| compound | space group | case | theory | remark | result |
|---|---|---|---|---|---|
| ScIrSi | P-62m | - | r2SCAN | - | volume-specific absorption cross-section σ_abs/V of a small sphere in H₂O (400–700 nm) 16 μm²/μm³; volume-specific absorption cross-section σ_abs/V of a small sphere in H₂O (700–1350 nm) 4.2 μm²/μm³ |
| Ge5Ni4Ti4Zn2 | I-4, tetragonal | - | HSE06 | - | formation energy per atom -0.5 eV per atom |
| FeMg2O6Te | P1, triclinic | calculated at 600 K | r2SCAN+U | - | lattice thermal conductivity κ_L in the a direction 4.0 W m⁻¹ K⁻¹; b-axis lattice thermal conductivity 3.8 W m⁻¹ K⁻¹; lattice thermal conductivity κ_l in the c direction 3.8 W m⁻¹ K⁻¹ |
| N3YZr2 | I4/mmm, tetragonal | - | RPA@r2SCAN | - | formation energy per atom -1.8 eV per atom |
| gamma''-NbNi3 | - | - | SCAN | - | DOS near E_F (about ±0.2 eV) 0.394 states/eV per atom; mean magnitude of the group velocity on the Fermi surface 4.223 10⁵ m/s |
| Au2La3Pd3 | P-62m, hexagonal | - | r2SCAN | - | real part of the dielectric constant at a wavelength of 633 nm 1.5; ε″(633 nm) 10 |
| 2D heterostructure PtSTe/W0.75Mo0.25S2 | - | - | r2SCAN+rVV10 | - | areal binding energy 16.12 meV Å⁻²; d_int 3.657 angstrom; interface dipole energy -0.096 eV |
| Fe3Mo6N2Ni | P21, monoclinic | (110) face | PET-MAD, on structures that it relaxed and DFT didn't | on the FeNi side of (110), next to Fe and Mo | dissociative adsorption energy of NH3 with fragments on neighboring sites, relaxed and evaluated with a machine-learned potential -1.88 eV |